{"formula": "Ba3MgUS6", "sg": "R-3c", "case": "at 300 kelvin", "xc": "r2SCAN+rVV10", "median free path of the heat carriers [nm]": 42, "v_median of heat-carrying phonons [km s⁻¹]": 2.4, "κ-weighted median phonon relaxation time [ps]": 16}
{"formula": "Mg2CdZn3Te6", "sg": "P3m1", "case": "+0.8% biaxial strain in the (0001) plane", "xc": "PBEsol", "remark": "without LO-TO splitting", "highest optical phonon frequency at Γ [1/cm]": 283}